- rutile niobium dioxide: r²SCAN density of electronic states g(E) within roughly 0.4 eV on either side of the Fermi level 0.432 states/eV per atom
- Pd2CuSn in Pmmn, no. 59: GGA-PBEsol density of electronic states g(E) within roughly 0.4 eV on either side of the Fermi level 0.372 states/eV per atom
- Sc3Ni8In in P3m1, no. 156, Lu atom occupying a Sc lattice site (next to 1 In, 12 Ni and 3 Sc), 11.1% Lu: HSE density of electronic states g(E) within roughly 0.4 eV on either side of the Fermi level 0.473 states/eV per atom
- Y3ZrAs4 in Cmmm, no. 65, Ge atom occupying an As lattice site (next to 4 Y and 2 Zr), 1 in 16: HSE density of electronic states g(E) within roughly 0.4 eV on either side of the Fermi level 0.182 states/eV per atom
- La4Pt in I4/m, no. 87: MVS density of electronic states g(E) within roughly 0.4 eV on either side of the Fermi level 1.240 states/eV per atom
- Hf3CdC2 in P63/mmc: SCAN+rVV10 density of electronic states g(E) within roughly 0.4 eV on either side of the Fermi level 0.343 states/eV per atom
- InPd2SnBi in C2/m, no. 12: optB88-vdW density of electronic states g(E) within roughly 0.4 eV on either side of the Fermi level 0.449 states/eV per atom
- La3Sc2Ge3 in P63/mcm, no. 193, Lu atom occupying a Sc lattice site, 1 in 8: HSE density of electronic states g(E) within roughly 0.4 eV on either side of the Fermi level 0.780 states/eV per atom
- Ti2V3C4 in C2/m, no. 12, W atom occupying a vanadium lattice site (5-fold site), 1 in 9: HSE density of electronic states g(E) within roughly 0.4 eV on either side of the Fermi level 0.294 states/eV per atom
- V4SiGe3 in R3: LDA density of electronic states g(E) within roughly 0.4 eV on either side of the Fermi level 0.660 states/eV per atom
- La2Sn5 in P2/m, no. 10, K atom occupying a La lattice site (12-fold site), 1 in 8: HSE density of electronic states g(E) within roughly 0.4 eV on either side of the Fermi level 0.400 states/eV per atom
- TaNb2Mn3 in I4/mmm, I4/mmm order with 56% unlike pairs: GGA-PBEsol density of electronic states g(E) within roughly 0.4 eV on either side of the Fermi level 0.459 states/eV per atom, energy relative to the P4/mmm ordering 0.337 meV/atom
- α-magnesium silver antimonide, Ge atom occupying a Sb lattice site, 1 in 8: LDA density of electronic states g(E) within roughly 0.4 eV on either side of the Fermi level 0.205 states/eV per atom
- SnPt3S4Se4 in P3m1, no. 156, at 1 GPa: GFN1-xTB (tight binding) density of electronic states g(E) within roughly 0.4 eV on either side of the Fermi level 0.469 states/eV per atom
- Pd2In in P-1, no. 2: vdW-DF-cx density of electronic states g(E) within roughly 0.4 eV on either side of the Fermi level 0.330 states/eV per atom
- ZrMoSi4C6 in Pmm2, no. 25: WC density of electronic states g(E) within roughly 0.4 eV on either side of the Fermi level 0.201 states/eV per atom
- ZrMo3Se2Te6 in P3m1, no. 156: vdW-DF2 density of electronic states g(E) within roughly 0.4 eV on either side of the Fermi level 0.324 states/eV per atom
- Pd7InSb2As2 in C2/m, no. 12: r²SCAN density of electronic states g(E) within roughly 0.4 eV on either side of the Fermi level 0.328 states/eV per atom
- Mo6C5 in C2/m, no. 12: LDA density of electronic states g(E) within roughly 0.4 eV on either side of the Fermi level 0.606 states/eV per atom
- body-centered tetragonal indium: LDA density of electronic states g(E) within roughly 0.4 eV on either side of the Fermi level 0.451 states/eV per atom, ω_max(Γ) of the simulation cell 123.2 1/cm
- BaPd4O8 in R-3m, no. 166, on the lattice of BaNi4O8: PBEsol+SOC (remark: doubtful: the cells may differ in a second way, such as a distortion that only some of them made, so their differences needn't come from the stated change) density of electronic states g(E) within roughly 0.4 eV on either side of the Fermi level 0.650 states/eV per atom
- FeCo3Ni in Pmm2, no. 25: r²SCAN (remark: not the ground state) density of electronic states g(E) within roughly 0.4 eV on either side of the Fermi level 1.043 states/eV per atom, spin polarization ratio near the Fermi energy 2.67 %, highest spin magnetic moment among all atomic sites 2.771 μ_B
- TaTiW2Mo2 in I4/mmm, no. 139: HSEsol density of electronic states g(E) within roughly 0.4 eV on either side of the Fermi level 0.677 states/eV per atom
- Zr4CuGa in P4/mcc, no. 124: EV93 density of electronic states g(E) within roughly 0.4 eV on either side of the Fermi level 1.221 states/eV per atom